Simulation summary

CdGaAsS (space group R3m), cadmium vacancy by DD-RSH-CAM → double acceptor level (-/2-) above E_v 0.87 eV, double acceptor level (-/2-) below E_c 0.76 eV
Sr2(NO3)(OH)3 (space group P-62m), lithium-for-strontium substitution by r²SCAN with HSE06 band edges (remark: further charges may be stable) → acceptor level (0/-) above E_v 1.90 eV, acceptor level (0/-) below E_c 2.84 eV
potassium beryllium phosphate (space group Pna21), hydrogen in an interstitial position by r²SCAN with HSE06 band edges → transition level (+/-) above E_v 4.13 eV, transition level (+/-) below E_c 3.08 eV
AlSb (space group F-43m), Sb vacancy by HSE (remark: further charges may be stable) → transition level (+/-) above E_v 0.93 eV, transition level (+/-) below E_c 0.84 eV, transition level (-/3-) above E_v 1.09 eV, transition level (-/3-) below E_c 0.67 eV
potassium metatitanate (space group Cmcm), tantalum-for-titanium substitution by HSE (remark: further charges may be stable) → donor level (+/0) above E_v 4.32 eV, donor level (+/0) below E_c 0.88 eV
BaAl4O7 (space group Pmn21), oxygen vacancy, site 4b, x/a = 0.13, y/b = 0.73, z/c = 0.83 by DD-RSH-CAM (remark: further charges may be stable) → transition level (2+/0) above E_v 5.62 eV, transition level (2+/0) below E_c 2.76 eV
ordered Hg0.5Cd0.5Te (space group P-4m2), mercury vacancy by HSE (remark: further charges may be stable) → transition level (0/2-) above E_v 0.40 eV, transition level (0/2-) below E_c 0.32 eV
TeSO4 (space group Ima2), oxygen vacancy, Wyckoff position 8c at (0.07, 0.64, 0.5) by HSE (remark: further charges may be stable; By its imaginary polar vibration the perfect crystal would distort at 0 K, and these numbers are for the undistorted form) → double donor level (2+/+) above E_v 1.63 eV, double donor level (2+/+) below E_c 2.73 eV, donor level (+/0) above E_v 2.03 eV, donor level (+/0) below E_c 2.33 eV, transition level (0/2-) above E_v 2.83 eV, transition level (0/2-) below E_c 1.53 eV
β-gallia, pair made of the gallium vacancy and an indium-for-gallium substitution by HSE (remark: In_Ga–v_Ga(+1) can rearrange into a lower defect; In_Ga–v_Ga can rearrange into a lower defect; the host may rearrange around In_Ga–v_Ga(+1)) → donor level (+/0) above E_v 0.76 eV, donor level (+/0) below E_c 3.42 eV
Ag2VO2(AsO4) (space group P-1), Ag vacancy, site 2i at 0.11 0.39 0.21 by HSE (remark: further charges may be stable) → acceptor level (0/-) above E_v 0.57 eV, acceptor level (0/-) below E_c 2.33 eV
Zn3InGaO6 (space group R3m), fluorine-for-oxygen substitution, 3a (0, 0, 0.57) by r²SCAN with HSE06 band edges → donor level (+/0) above E_v 2.77 eV, donor level (+/0) below E_c 0.03 eV
magnesium thioindate (space group Fd-3m), lithium-for-magnesium substitution by r²SCAN with HSE06 band edges (remark: further charges may be stable) → transition level (3+/-) above E_v 0.68 eV, transition level (3+/-) below E_c 2.07 eV
Hg2(AsO4)F (space group C2/c), arsenic vacancy by DD-RSH-CAM → acceptor level (0/-) above E_v 3.34 eV, acceptor level (0/-) below E_c 0.41 eV, double acceptor level (-/2-) above E_v 3.69 eV, double acceptor level (-/2-) below E_c 0.06 eV
monoclinic indium(II) selenide, arsenic-for-selenium substitution by DD-RSH-CAM → transition level (+/-) above E_v 0.39 eV, transition level (+/-) below E_c 1.29 eV
Hf2RhIrAs2 (space group Pm), silicon-for-arsenic substitution, site 1b, x/a = 0.62, y/b = 0.5, z/c = 0.38 by r²SCAN with HSE06 band edges → acceptor level (0/-) above E_v 0.01 eV, acceptor level (0/-) below E_c 0.55 eV
Cu2MoS4 (space group P-42m), interstitial Cu by r²SCAN+rVV10 with HSE06 band edges → donor level (+/0) above E_v 0.64 eV, donor level (+/0) below E_c 1.19 eV